InSbTe3 (space group P21/m) by r²SCAN+rVV10 -> S_vib at 50 K 49.0 J/(mol K), S_vib at 100 K 112.5 J/(mol K), S_vib at 200 K 192.0 J/(mol K), S_vib at 298 K 240.0 J/(mol K), S_vib at 600 K 326.5 J/(mol K), S_vib at 1000 K 390.0 J/(mol K)
Cu2MgSe2 (space group R-3m) by DFT (r2SCAN) -> S_vib at 50 K 26.5 J/(mol K), S_vib at 100 K 74.0 J/(mol K), S_vib at 200 K 145.0 J/(mol K), S_vib at 298 K 191.5 J/(mol K), S_vib at 600 K 276.5 J/(mol K), S_vib at 1000 K 339.5 J/(mol K)
6R-PbI2 by r²SCAN+rVV10 -> S_vib at 50 K 48.9 J/(mol K), S_vib at 100 K 92.7 J/(mol K), S_vib at 200 K 142.5 J/(mol K), S_vib at 298 K 171.9 J/(mol K), S_vib at 600 K 223.8 J/(mol K), S_vib at 1000 K 262.2 J/(mol K) [measured: PbI2 (P-3m1): standard entropy 42.3 cal/(mol K) (single crystal, 298 K)]
Sr2FeF6 (space group P21/c) by r²SCAN+U -> S_vib at 50 K 21.6 J/(mol K), S_vib at 100 K 73.8 J/(mol K), S_vib at 200 K 174.6 J/(mol K), S_vib at 298 K 250.2 J/(mol K), S_vib at 600 K 397.8 J/(mol K), S_vib at 1000 K 510.3 J/(mol K)
monoclinic KAgZrSeS2 (space group P2_1/m) by DFT (r2SCAN) -> S_vib at 50 K 30.0 J/(mol K), S_vib at 100 K 81.6 J/(mol K), S_vib at 200 K 163.2 J/(mol K), S_vib at 298 K 217.8 J/(mol K), S_vib at 600 K 319.2 J/(mol K), S_vib at 1000 K 394.8 J/(mol K)
half-Heusler TiIrAs by DFT (r2SCAN) -> S_vib at 50 K 6.3 J/(mol K), S_vib at 100 K 24.9 J/(mol K), S_vib at 200 K 61.5 J/(mol K), S_vib at 298 K 87.9 J/(mol K), S_vib at 600 K 137.7 J/(mol K), S_vib at 1000 K 175.5 J/(mol K)
SrC2O2N2 (space group R3c) by DFT (r2SCAN) -> S_vib at 50 K 12.6 J/(mol K), S_vib at 100 K 36.4 J/(mol K), S_vib at 200 K 79.1 J/(mol K), S_vib at 298 K 113.4 J/(mol K), S_vib at 600 K 195.3 J/(mol K), S_vib at 1000 K 270.9 J/(mol K)
monoclinic MnTaO4 (space group C2/m) by r²SCAN+U -> S_vib at 50 K 7.2 J/(mol K), S_vib at 100 K 27.0 J/(mol K), S_vib at 200 K 73.2 J/(mol K), S_vib at 298 K 113.4 J/(mol K), S_vib at 600 K 202.2 J/(mol K), S_vib at 1000 K 274.8 J/(mol K)
tetragonal CaSnS2F (space group P4/nmm) by r²SCAN+rVV10 -> S_vib at 50 K 12.5 J/(mol K), S_vib at 100 K 44.5 J/(mol K), S_vib at 200 K 105.0 J/(mol K), S_vib at 298 K 148.5 J/(mol K), S_vib at 600 K 231.5 J/(mol K), S_vib at 1000 K 294.5 J/(mol K)
monoclinic PrPO4 (space group P2_1/c) by DFT (r2SCAN) -> S_vib at 50 K 6.6 J/(mol K), S_vib at 100 K 27.0 J/(mol K), S_vib at 200 K 69.6 J/(mol K), S_vib at 298 K 105.6 J/(mol K), S_vib at 600 K 187.2 J/(mol K), S_vib at 1000 K 256.8 J/(mol K)
orthorhombic GaNbO4 (space group Pnc2) by DFT (r2SCAN) -> S_vib at 50 K 4.8 J/(mol K), S_vib at 100 K 21.0 J/(mol K), S_vib at 200 K 64.2 J/(mol K), S_vib at 298 K 103.8 J/(mol K), S_vib at 600 K 192.0 J/(mol K), S_vib at 1000 K 264.0 J/(mol K)
triclinic Zn(AsF6)2 (space group P-1) by r²SCAN+rVV10 -> S_vib at 50 K 32 J/(mol K), S_vib at 100 K 94 J/(mol K), S_vib at 200 K 220 J/(mol K), S_vib at 298 K 326 J/(mol K), S_vib at 600 K 550 J/(mol K), S_vib at 1000 K 732 J/(mol K)
monoclinic MgNiF5 (space group P2_1/c) by r²SCAN+U -> S_vib at 50 K 7.7 J/(mol K), S_vib at 100 K 33.6 J/(mol K), S_vib at 200 K 93.8 J/(mol K), S_vib at 298 K 144.9 J/(mol K), S_vib at 600 K 253.4 J/(mol K), S_vib at 1000 K 339.5 J/(mol K)
TaS4 (space group C2/c) by r²SCAN+rVV10 -> S_vib at 50 K 16.0 J/(mol K), S_vib at 100 K 42.5 J/(mol K), S_vib at 200 K 94.5 J/(mol K), S_vib at 298 K 134.5 J/(mol K), S_vib at 600 K 215.0 J/(mol K), S_vib at 1000 K 277.0 J/(mol K)
rhombohedral HfS2 (space group R-3m) by r²SCAN+rVV10 -> S_vib at 50 K 11.4 J/(mol K), S_vib at 100 K 29.7 J/(mol K), S_vib at 200 K 63.9 J/(mol K), S_vib at 298 K 89.7 J/(mol K), S_vib at 600 K 139.2 J/(mol K), S_vib at 1000 K 176.7 J/(mol K)
In2S3 (space group I41/amd) by DFT (r2SCAN) -> S_vib at 50 K 20.5 J/(mol K), S_vib at 100 K 56.0 J/(mol K), S_vib at 200 K 117.5 J/(mol K), S_vib at 298 K 161.5 J/(mol K), S_vib at 600 K 245.0 J/(mol K), S_vib at 1000 K 307.5 J/(mol K) [measured: standard entropy 39.1 cal/(mol K) (298 K)]